According to r2SCAN+rVV10, tetragonal Os2Al3 (I4/mmm) has a formation energy per atom of -0.53 eV/atom.